Calculated properties

At the r2SCAN+D3(BJ) level, an ultrathin sheet of ZnSnO3 (parallel-stacked bilayer, O on top of O) shows a computed band gap Eg of 0.00 eV.
At the r2SCAN + spin-orbit coupling level, FeNiIr2 [I-4m2] shows a spin magnetization of 0.90 T.